Crystal & Symmetry & Method & Remark & Result \\
\hline
Y-Cu-Al compound Y$_2$CuAl & Fm-3m & DFT-PBEsol & - & cell volume V 350.7 Å³; number of atoms in the cell 16 \\
actinium niobium oxide AcNbO$_4$ & I4$_1$/a & DFT-r2SCAN & - & cell volume V (Z = 4) 367.4 Å³ \\
barium bismuth bromide Ba$_2$BiBr & R-3m & rSCAN & - & cell volume V (hexagonal axes) 524.6 Å³; number of atoms in the cell 12 \\
B2 MgLa & - & MACE-MPA-0 (machine-learned potential) & - & cell volume V (2 atoms) 62.32 Å³; volume per atom 31.16 Å³ \\
Nb-Ni compound Nb$_4$Ni & Fmmm & DFT-r2SCAN & - & cell volume V (Z = 4) 329.3 Å³ \\
Ta-Nb-Mo compound Ta$_3$NbMo$_4$ & Im-3m & HSE12+SOC & - & cell volume V 263.4 Å³; number of formula units Z 2 \\
Cs$_2$W$_3$O$_9$(TeO$_3$) & P6$_3$ & DFT-r2SCAN & - & cell volume V 585.4 Å³; number of formula units Z 2 \\
BaH2 & Fm-3m & DFT-PBE & - & cell volume V (12 atoms) 253.8 Å³ \\
Au-In compound Au$_3$In & Pm-3m & r2SCAN+SOC & - & cell volume V (Z = 1) 72.92 Å³ \\
lanthanum manganese gallium sulfide La$_3$MnGaS$_7$ & P6$_3$ & MACE-MPA-0 (machine-learned potential) & not the ground state & cell volume V 558.4 Å³; number of atoms in the cell 24 \\
β-FeB & Pnma & DFT-PBE & doubtful & cell volume V (8 atoms) 65.49 Å³; volume per atom 8.187 Å³ \\
Sc$_4$SnC$_2$Sb & P-6m2 & DFT-PBEsol & - & cell volume V (8 atoms) 141.0 Å³ \\
NbOIBr & P1 & r2SCAN+D3(BJ) & - & cell volume V (8 atoms) 204.6 Å³ \\
CuAgSb$_2$O$_4$ & P1 & DFT-HSE06 & - & cell volume V 136.7 Å³; number of formula units Z 1 \\
full-Heusler Fe$_2$TaAl & - & DFT-PBE & - & cell volume V 206.2 Å³; number of formula units Z 4 \\
potassium magnesium antimonide KMg$_4$Sb$_3$ & R-3m & DFT (LDA) & - & cell volume V (hexagonal axes) 693.2 Å³; number of atoms in the cell 24 \\
uranium osmium silicide U$_4$Os$_7$Si$_6$ & Im-3m & DFT-r2SCAN & - & cell volume V 574.3 Å³; number of formula units Z 2; volume per atom 16.89 Å³ \\
monoclinic InSe & - & r2SCAN+rVV10 & - & cell volume V 213.1 Å³; number of formula units Z 4 \\
SbAsP$_6$ & R3 & DFT-HSE06 & - & cell volume V (hexagonal axes, 24 atoms) 519.9 Å³; volume per atom 21.66 Å³ \\
calcium boride CaB$_6$ & Pm-3m & vdW-DF3-opt2 & - & cell volume V 70.21 Å³; number of atoms in the cell 7 \\
magnesium zinc telluride MgZnTe$_2$ & I-42d & r2SCAN+rVV10 & - & cell volume V 491.2 Å³; number of formula units Z 4; volume per atom 30.70 Å³ \\
Y5Ir2O12 & C2/m & DFT-r2SCAN & doubtful & cell volume V (38 atoms) 503.1 Å³; volume per atom 13.24 Å³ \\
Mn-Fe-Ni-Pt compound MnFeNi$_4$Pt$_2$ & P-4m2 & PET-OMat-S (machine-learned potential) & - & cell volume V (8 atoms) 100.1 Å³ \\
Ti-Pd-Ag compound Ti$_4$PdAg & Cmmm & HISS+SOC & - & cell volume V (12 atoms) 196.9 Å³ \\